Calculated properties

At the r²SCAN+U level, F₆FeLa in R-3 shows a magnetic moment of 0.00 μB per formula unit.

According to r²SCAN, Ba5Si8O21 in C2/c has a magnetic moment of 0.00 μB per formula unit.

At the r²SCAN+rVV10 level, As₇In₂₃RuSeTe₂₄ in Cm (remark: the magnetic order is undecided) shows a magnetic moment of 0.00 μB per formula unit.

At the GGA-PBE level, Fe8Co7Ni in P4/mmm shows a magnetic moment of 35.75 μB per formula unit.

At the r²SCAN level, EuReN3 in C2/c shows a magnetic moment of 0.00 μB per formula unit.

According to r²SCAN+rVV10, Ba2PBr in R-3m has a magnetic moment of 0.00 μB per formula unit.

According to r²SCAN, Co₃Fe₂Ni₃ in P-4m2 (remark: another spin order may be lower) has a magnetic moment of 12.80 μB per formula unit.

According to r²SCAN+rVV10, SrLuCuSe3 in Cmcm has a magnetic moment of 0.00 μB per formula unit.

According to HSE, TiMn2S6 in C2/m (remark: other calculations of this phase find no net moment) has a magnetic moment of 6.00 μB per formula unit.

At the r²SCAN+rVV10 level, F₈GeSc₂ in Cmm2 shows a magnetic moment of 0.00 μB per formula unit.

According to r²SCAN+rVV10, NiPRh in P4/nmm has a magnetic moment of 0.00 μB per formula unit.

At the HSE level, Co₄Fe₅Si₃ in Imm2 (remark: another spin order may be lower) shows a magnetic moment of 20.00 μB per formula unit.